DFT results

LDA run on h-BN (P63/mmc) finished: unit-cell volume (4 atoms) = 34.92 Å³, volume per atom = 8.730 Å³
rSCAN run on MoGeAs (P4/nmm) finished: unit-cell volume = 97.36 Å³, number of formula units Z = 2, volume per atom = 16.23 Å³
r2SCAN run on AlGeO₁₀Ru₂Sr₂ (#13) finished: unit-cell volume = 407.0 Å³, number of formula units Z = 2
HSE06 run on CdHfPd₆ (#123) finished: unit-cell volume = 127.8 Å³, number of formula units Z = 1